Task: estimate the PBEsol result for Ru5Ti3 [Cmmm].
Answer: cell volume (Z = 2) 223.6 Å³

Task: estimate the r2SCAN+D3(BJ) result for Ga7AlAs7Bi [R3m].
Answer: unit cell volume (hexagonal axes, Z = 3) 1128 Å³

Q: What does rigid-ion Morse (force field) give for SnSiO4 [F222]?
A: The unit cell volume is 874.1 Å³ and the number of formula units Z is 8.

Q: What does PBEsol give for Sn2LaRbO6 [P4/mmm]?
A: The conventional cell volume is 135.9 Å³ and the number of formula units Z is 1.

Q: What does PBEsol give for HfTa2C3 [I4/mmm]?
A: The unit cell volume (Z = 2) is 135.7 Å³.

Q: What does r2SCAN give for NiY2F8 [C2/m]?
A: The unit-cell volume (Z = 2) is 285.2 Å³.

Task: estimate the r2SCAN result for AlBN2 [P2_1].
Answer: conventional cell volume 748.0 Å³, number of atoms in the cell 80 and volume per atom 9.350 Å³

Task: estimate the HSE06 result for Ba3Lu4O9 [C2/m].
Answer: unit cell volume (Z = 2) 508.8 Å³

Task: estimate the r2SCAN+U result for U3ScO10 [P-1].
Answer: unit cell volume (14 atoms) 209.3 Å³ and volume per atom 14.95 Å³

Task: estimate the r2SCAN+rVV10 result for SrAuCrTe3 [P21/m].
Answer: cell volume V (Z = 2) 326.6 Å³

Q: What does PBEsol give for TiHfSi4 [P2_1/m]?
A: The cell volume V (12 atoms) is 179.2 Å³.

Q: What does HISS give for Mo5Pt [Cmmm]?
A: The unit cell volume is 183.2 Å³ and the number of atoms in the cell is 12.

Task: estimate the r2SCAN result for Si12B13O24N13 [P-6].
Answer: volume of the conventional unit cell (Z = 1) 779.3 Å³

Q: What does HSE06 give for Si2C3 [C2/m]?
A: The unit cell volume (Z = 4) is 196.2 Å³ and the volume per atom is 9.808 Å³.

Task: estimate the r2SCAN result for ScNbN2 [P63/mmc].
Answer: unit-cell volume 86.40 Å³ and number of atoms in the cell 8

Task: estimate the r2SCAN result for MoV2Si2 [P4/mbm].
Answer: volume of the unit cell 134.0 Å³ and number of formula units Z 2

Task: estimate the r2SCAN result for Sn2Pd4CaSr [P-6m2].
Answer: unit cell volume 178.4 Å³ and number of atoms in the cell 8

Q: What does rVV10 give for CIN [R3m]?
A: The cell volume V (hexagonal axes) is 223.4 Å³, the number of formula units Z is 3 and the volume per atom is 24.83 Å³.

Q: What does CHGNet 0.3.0 (machine-learned potential) give for Co3Ge2 [P-6m2]?
A: The conventional cell volume is 64.66 Å³ and the number of formula units Z is 1.

Q: What does MACE-MPA-0 (machine-learned potential) give for Ni12Ti2Si7 [P-3]?
A: The unit cell volume is 254.1 Å³ and the number of atoms in the cell is 21.

Task: estimate the PET-OMat-S (machine-learned potential) result for UMn2Sn2 [I4/mmm] (remark: not the ground state; doubtful: it relaxed to a cell whose proportions differ from the given one's by over 8%).
Answer: volume of the conventional unit cell 217.2 Å³, number of atoms in the cell 10 and volume per atom 21.72 Å³

Task: estimate the r2SCAN result for Zr2BeC2 [R3m].
Answer: conventional cell volume (hexagonal axes, Z = 3) 172.7 Å³

Q: What does r2SCAN give for CrB-type RhTh?
A: The unit cell volume is 185.6 Å³ and the number of atoms in the cell is 8.

Q: What does HSE06 give for InAu2Ti [P4/mmm]?
A: The unit-cell volume (Z = 1) is 73.72 Å³.

Q: What does PET-OMAD-S (machine-learned potential) give for LiCu2Si [Fm-3m]?
A: The volume of the conventional unit cell is 183.3 Å³, the number of atoms in the cell is 16 and the volume per atom is 11.46 Å³.

Task: estimate the SevenNet-l3i5 (machine-learned potential) result for Cd3MgSSe3 [R3m].
Answer: volume of the conventional unit cell (hexagonal axes, 24 atoms) 678.1 Å³ and volume per atom 28.26 Å³

Task: estimate the r2SCAN result for SnZrSr2O6 [I4/m].
Answer: unit-cell volume (Z = 2) 272.9 Å³

Task: estimate the PBEsol result for TaLa3O7 [C222_1].
Answer: unit cell volume (Z = 4) 655.2 Å³ and volume per atom 14.89 Å³

Task: estimate the SevenNet-l3i5 (machine-learned potential) result for Al2Ru3Ti [P4/mmm].
Answer: volume of the unit cell 84.32 Å³ and number of atoms in the cell 6

Task: estimate the MACE-MPA-0 (machine-learned potential) result for Pd3PbS4 [Pmmm].
Answer: unit cell volume (8 atoms) 178.6 Å³

Task: estimate the MACE-MPA-0 (machine-learned potential) result for Hf3PdNi2 [P4/mmm].
Answer: cell volume V (Z = 1) 101.5 Å³

Q: What does PBEsol give for SrSiSb [R3]?
A: The conventional cell volume (hexagonal axes) is 1047 Å³ and the number of atoms in the cell is 36.